Simulation summary

* SrPd2Bi3 (space group #12): r2SCAN+rVV10 plasma frequency 3.24 eV, root-mean-square Fermi velocity 5.04 ×10⁵ m/s, ρ_0 × λ 25.7 ×10⁻¹⁶ Ω m², smallest principal plasma frequency 2.22 eV, largest principal plasma frequency 3.74 eV, ρ × λ (best axis) 20.2 ×10⁻¹⁶ Ω m²
* Nb2Mo8Mn (space group #12): r²SCAN plasma frequency 4.22 eV, root-mean-square Fermi velocity 4.03 ×10⁵ m/s, ρ_0 × λ 12.4 ×10⁻¹⁶ Ω m², smallest principal plasma frequency 3.76 eV, largest principal plasma frequency 4.91 eV, ρ × λ (best axis) 9.48 ×10⁻¹⁶ Ω m²